Computed values

When rock-salt barium oxide is calculated with MACE-MPA-0+D3(BJ) (machine-learned potential), the cell volume is 170.3 Å³ and the number of formula units Z is 4.
We ran DFT (r2SCAN) on PbHg2O4 (space group C2/m) and found that its cell volume is 219.4 Å³ and its number of atoms in the cell is 14.
We ran DFT (r2SCAN) on InB4P5 (space group R3m) and found that its cell volume (hexagonal axes, Z = 3) is 428.7 Å³.
When TaMoS3Te (space group P3m1) is calculated with rVV10, the cell volume (6 atoms) is 126.5 Å³ and the volume per atom is 21.09 Å³.
When AgMnTe2 (space group Cm) is calculated with DFT (PBEsol), the cell volume is 199.1 Å³, the number of atoms in the cell is 8 and the volume per atom is 24.89 Å³.
When Pb4STeSe2 (space group P21/m) is calculated with DFT (PBEsol), the cell volume is 459.7 Å³ and the number of atoms in the cell is 16.
We ran SevenNet-0 (machine-learned potential) on La5Lu3Si8O28 (space group P1) and found that its cell volume is 581.1 Å³ and its number of formula units Z is 1.
We ran DFT (PBEsol) on LiAlSn2O6 (space group Pmm2) and found that its cell volume (10 atoms) is 121.6 Å³.